Calculated properties

HgTe₄Zn₃ (Pmn2₁) was studied in r2SCAN+rVV10 with the gap of HSE06, with independent particles, where its highest principal long-wave refractive index equals 2.86 and its energy of the single oscillator that stands for its dispersion equals 4.4 eV.